r2SCAN's bands fitted to HSE06's (with spin-orbit coupling) run on Ga2Te5 (space group No. 87), temperature: 600, bands: hse06, doping: 19 finished: band gap (+) or band overlap (−) of the band structure used, in HSE06 with SOC = 1.44 eV